{"compound": "Na3Sc(BO3)2", "space_group": "P-1", "method": "r2SCAN", "total magnetic moment per formula unit [μB]": 0.00}
{"compound": "Na7O2Cl3", "space_group": "I4/mmm", "method": "r2SCAN", "total magnetic moment per formula unit [μB]": 0.00}